First-principles data

- ScAu2Al4 (Pnma): r²SCAN Bader volume averaged over Sc sites 12.2 Å3, Bader volume averaged over Au sites 35.7 Å3, Bader volume averaged over Al sites 9.7 Å3
- VPd6In (P4/mmm): r²SCAN Bader volume averaged over V sites 10.1 Å3, Bader volume averaged over Pd sites 16.2 Å3, Bader volume averaged over In sites 14.6 Å3
- Cu5Ga4 (P-1): r²SCAN Bader volume averaged over Cu sites 12.5 Å3, Bader volume averaged over Ga sites 13.8 Å3
- Hf2MoSn (P4/mmm): r²SCAN Bader volume averaged over Hf sites 15.8 Å3, Bader volume averaged over Mo sites 22.1 Å3, Bader volume averaged over Sn sites 25.4 Å3
- YSbO4 (P-1): r²SCAN Bader volume averaged over Y sites 12.4 Å3, Bader volume averaged over Sb sites 9.0 Å3, Bader volume averaged over O sites 13.4 Å3
- SrLa2Si6 (P6/mmm): r²SCAN Bader volume averaged over Sr sites 18.4 Å3, Bader volume averaged over La sites 23.0 Å3, Bader volume averaged over Si sites 22.3 Å3
- AgAu4In (C2/m): r²SCAN Bader volume averaged over Ag sites 15.9 Å3, Bader volume averaged over Au sites 19.2 Å3, Bader volume averaged over In sites 15.5 Å3
- Na2Pd6P (Fm-3m): r²SCAN Bader volume averaged over Na sites 7.9 Å3, Bader volume averaged over Pd sites 20.0 Å3, Bader volume averaged over P sites 11.6 Å3
- Ag2P2O5F2 (C2/c): r²SCAN+rVV10 Bader volume averaged over Ag sites 18.8 Å3, Bader volume averaged over P sites 2.9 Å3, Bader volume averaged over O sites 14.6 Å3, Bader volume averaged over F sites 13.7 Å3
- RbNpI2Br6 (P-1): r²SCAN+rVV10 Bader volume averaged over Rb sites 30.7 Å3, Bader volume averaged over Np sites 18.4 Å3, Bader volume averaged over I sites 45.6 Å3, Bader volume averaged over Br sites 38.4 Å3
- Mg5AgIn8 (I-4): r²SCAN Bader volume averaged over Mg sites 8.5 Å3, Bader volume averaged over Ag sites 22.2 Å3, Bader volume averaged over In sites 33.9 Å3
- MnFe2ZnC (P4/mmm): r²SCAN Bader volume averaged over Mn sites 11.0 Å3, Bader volume averaged over Fe sites 11.5 Å3, Bader volume averaged over Zn sites 14.4 Å3, Bader volume averaged over C sites 9.5 Å3